DFT results

Compound & Space group & Method & Energy above the ground-state hull [meV atom⁻¹] & Cohesive energy [eV atom⁻¹] & Density of states at the Fermi energy [per eV per atom] & Band value of the electronic specific heat coefficient [mJ/(mol K²)] & ρ$_{calc}$ [g/cm³] \\
\hline
Mo-Cu-Al compound Mo$_{2}$CuAl$_{5}$ & P4/mmm, tetragonal & DFT (r2SCAN) & 50 & 4.45 & 0.10 & 1.84 & 5.59 \\